## monoclinic Cs2Cu3VF12 (C2/m)
PBE+U results
unit cell volume: 607.0 Å³
number of formula units Z: 2

## tungstenite (tungsten disulfide) (P63/mmc)
GFN1-xTB (tight binding) results
remark: doubtful: it relaxed to a cell whose proportions differ from the given one's by over 8%
volume of the conventional unit cell: 102.5 Å³
number of formula units Z: 2